ordered Sr0.5Ca0.5Sn3 (space group R-3m) by r2SCAN -> DOS at E_F with SOC 0.41 per eV per atom